First-principles data

Q: What does DFT-PBEsol give for TaPt2Ga in Fm-3m (remark: without LO-TO splitting)?
A: The highest-frequency Γ mode without LO–TO splitting is 146 cm-1.

Task: estimate the PET-MAD-S 1.6 (machine-learned potential) result for RuAl in P-6m2 (remark: without LO-TO splitting).
Answer: highest-frequency Γ mode without LO–TO splitting 359 cm-1

Q: What does PET-OMAD-S (machine-learned potential) give for sodium indate in R-3m (remark: without LO-TO splitting)?
A: The highest-frequency Γ mode without LO–TO splitting is 466 cm-1.

Task: estimate the DFT-r2SCAN result for OsPS in P21/c (remark: without LO-TO splitting).
Answer: highest-frequency Γ mode without LO–TO splitting 513 cm-1

Q: What does DFT-PBEsol give for PbSn2 in Fm-3m (remark: without LO-TO splitting)?
A: The highest-frequency Γ mode without LO–TO splitting is 95 cm-1.

Q: What does DFT-PBEsol give for CaBe2P2 in P-3m1 (remark: without LO-TO splitting)?
A: The highest-frequency Γ mode without LO–TO splitting is 522 cm-1.

Task: estimate the r2SCAN+rVV10 result for tetragonal cesium tin bromide (remark: without LO-TO splitting).
Answer: highest-frequency Γ mode without LO–TO splitting 155 cm-1

Q: What does PET-OMAD-S (machine-learned potential) give for GaBAs2 in R3m (remark: without LO-TO splitting)?
A: The highest-frequency Γ mode without LO–TO splitting is 626 cm-1.